According to DFT-PBEsol, tetragonal IrZrCa2Sr3 (P4/nmm) (wavelength: 633, thickness: 10) has a b* component in CIE L*a*b* color space of 18, a chroma C* of 18, a solar-weighted absorptance of a planar surface of 42 %, a T_vis (daylight, 10 nm thick film) of 53 %, a width of the photon-energy range with indefinite permittivity of 0.00 eV and a polarised reflectance contrast ΔR at 633 nm of 7 points.